At the r2SCAN level, the (11-20) surface of Tl3PO4 (space group P63) (ending in Tl over Tl) shows an isotropic part of the surface stress tensor (positive for tension) of 0.2 N/m.

At the r2SCAN+rVV10 level, the (102) surface of CdIn2SiAs4 (space group #121) (As termination above CdIn2SiAs2) shows an isotropic part of the surface stress tensor (positive for tension) of 0.5 N/m.

At the r2SCAN level, the (101) surface of Ag2HgGeS4 (space group I-42m) (ending in half a plane of Hg over S) shows an isotropic part of the surface stress tensor (positive for tension) of -0.2 N/m.

At the r2SCAN level, the (100) surface of TaNi4Pd (space group #216) (half a layer of Pd termination above 2 Ni) shows an isotropic part of the surface stress tensor (positive for tension) of 2.1 N/m.

At the r2SCAN level, the (110) surface of Ca2Pt6B (space group #225) (2 Pt termination above Ca2Pt2B) shows an isotropic part of the surface stress tensor (positive for tension) of 1.0 N/m.

At the r2SCAN level, the (011) surface of VRh2Zn (space group #47) (2 Rh termination above VZn) shows an isotropic part of the surface stress tensor (positive for tension) of 1.9 N/m.

At the r2SCAN level, the (001) surface of Rh3Si4 (space group #62) (Si termination above Rh) shows an isotropic part of the surface stress tensor (positive for tension) of 1.2 N/m.

According to r2SCAN, the (041) surface of Ho2ReB6 (space group Pbam) (ending in B over 2 B) has an isotropic part of the surface stress tensor (positive for tension) of 2.3 N/m.